Formula; Symmetry; System; Method; Remark; Result
CaAgIn6; P4/mmm; -; r²SCAN; -; "plasma frequency 5.04 eV; rms Fermi velocity 8.77 ×10⁵ m/s; resistivity times mean free path 18.2 ×10⁻¹⁶ Ω m²; lowest plasma frequency 4.61 eV; highest plasma frequency 5.24 eV; resistivity times mean free path along best axis 17.3 ×10⁻¹⁶ Ω m²"
amorphous Sb18Ge17Te65; -; -; r2SCAN+rVV10; "a learned potential made the glass; this method failed its lab check; its conductivities tend to be low"; "Allen-Feldman thermal conductivity at 300 K 0.155 W/(m K); thermal diffusivity at 300 K 0.132 mm²/s"
ordered Cd₀.₇₅Hg₀.₂₅S₀.₅Te₀.₅; Pmm2, No. 25; -; PBEsol; without LO-TO splitting; highest zone-center phonon frequency 261 cm-1
Na₃U₂PuS₆; C2/m, No. 12; -; r²SCAN; -; "nearest neighbours (U–S) 2.81 Å; nearest neighbours (Pu–S) 2.83 Å; nearest neighbours (Na–S) 2.93 Å"
BaIn₂O₄; Pnma, No. 62; -; r²SCAN; -; "elastic constant (C11) 216 GPa; elastic constant (C12) 82.0 GPa; elastic constant (C13) 99.0 GPa; elastic constant (C22) 266 GPa; elastic constant (C23) 102 GPa; elastic constant (C33) 211 GPa"
Sc₄PtAg₃; P4/mmm, No. 123; -; r²SCAN; -; volume 19.3 Å³/atom
Ba₃HfIr₂O₉; P6₃/mmc, No. 194; -; r²SCAN; -; field gradient's asymmetry (Hf) 0.00
Co₂NiPd; Pmm2, No. 25; -; PET-OMat-S (machine-learned potential); -; volume 12.1 Å³/atom
KNd₂CuS₄; Cmcm, No. 63; -; r²SCAN; 4f levels left out; "energy above hull 0.0 meV/atom; density 4.37 g/cm³"
Fe₃GaTl₂; P4/mmm, No. 123; -; LDA; -; bulk modulus 111 GPa
YZrPd₄Al₂; P6̄m2, No. 187; -; r²SCAN; -; "electrons per atom (filled shells, Y 4d) 1.9; band centre from the Fermi level (filled shells, Y 4d) -2.47 eV; electrons per atom (filled shells, Zr 4d) 2.8; band centre from the Fermi level (filled shells, Zr 4d) -2.51 eV; electrons per atom (filled shells, Pd 4d) 9.3; band centre from the Fermi level (filled shells, Pd 4d) -3.71 eV"
CuAgB₂Se₄; I4̄, No. 82; biaxially strained by +1.5% in the (001) plane; r²SCAN; -; "energy relative to the unstrained cell 2.436 meV/atom; mean in-plane stress, positive in tension 1.455 GPa"
CdPdF₆; R3̄, No. 148; Ag_Cd defect; r2SCAN with HSE06 band edges; -; "zero phonon line (hole capture at charge -1) 2.68 eV; relaxation energy (hole capture at charge -1) 0.40 eV; mean phonon energy (hole capture at charge -1) 33 meV; lower bound on the Huang Rhys factor (hole capture at charge -1) 11.9; emission peak if radiative (hole capture at charge -1) 2.28 eV"
film of Mg(0001) (P6₃/mmc) on CaAl₄O₇(111̄) (C2/c); -; -; r2SCAN+rVV10; -; shortest distance across 1.97 Å
Gd₄Al₄O₁₁; Pm, No. 6; -; r²SCAN; -; formation energy -3.40 eV/atom
Pt₃La gate electrode on a-HfO₂; -; -; r²SCAN; a learned potential made the glass; "work function of the parted electrode 2.952 eV; unrelaxed work of separation 2.391 J/m²"
Ca₂AuGa₃Al₄; P4̄m2, No. 115; -; r²SCAN; -; "mean Bader basin volume (Ca) 14.6 Å³; mean Bader basin volume (Au) 31.4 Å³; mean Bader basin volume (Ga) 29.7 Å³; mean Bader basin volume (Al) 12.2 Å³"
La₃Pt₂Au₃; Cmcm, No. 63; -; r²SCAN; -; calculated band gap with spin-orbit coupling 0.00 eV
Gd₃Ga₅O₁₂(110) (Ia3̄d) covered by PbS(110) (Fm3̄m); -; -; r2SCAN+rVV10 with HSE06 band edges; 4f levels left out; valence offset (film less substrate) 3.12 eV
BeHgZnS₃; Imm2, No. 44; biaxially strained by +1.5% in the (100) plane; r²SCAN; -; "lowest optical phonon at the zone centre (negative if imaginary) 32.75 cm⁻¹; mean electronic relative permittivity 6.308; long-wavelength refractive index (mean over directions) 2.512"
Pt₈Zn₂As; P4/mmm, No. 123; -; r²SCAN; -; states at Fermi level with spin-orbit coupling 0.75 per eV per atom
amorphous Si₄₉C₄₀H₁₁ (at.%, mass density 2.428 g cm⁻³); -; -; r2SCAN+rVV10; a learned potential made the glass; "electronic dielectric constant 7.59; static dielectric constant 11.7"
Li₂RhO₃; C2/m, No. 12; -; r²SCAN; -; "density 5.16 g/cm³; energy above competing phases -10 meV/atom; cohesive energy 4.43 eV/atom; states at Fermi level 0.35 per eV per atom"
Rb2HgBr3Cl; Cm; -; HSE06; -; calculated band gap 3.21 eV